1T-HfS₂, 2D form, thickness of 2 layers by r²SCAN+D3(BJ) => cleavage energy 0.34 J/m^2
hexagonal HfZrNb₂N₄ [P6̄m2] by PET-MAD-S 1.6 (machine-learned potential) => shear modulus (VRH average) 178.2 GPa, aggregate Young's modulus Y (VRH) 428.4 GPa, elastic stiffness c11 484.2 GPa, elastic stiffness c12 139.5 GPa, elastic stiffness c13 89.22 GPa, elastic stiffness c33 550.5 GPa
orthorhombic IrPS [Pca2₁] by DFT-PBE => ρ_calc 9.19 g cm⁻³, energy relative to competing phases -182 meV per atom, E_coh 5.39 eV atom⁻¹ [measured: IrPS (pyrite type): density = 9.4 g/cm³ (298 K, X-ray density)]
tetradymite-type Sb₂SeTe₂ [R3̄m], 2D form, thickness of 3 layers by PET-MAD-S 1.6+D3(BJ) (machine-learned potential) => cleavage energy 0.35 J/m^2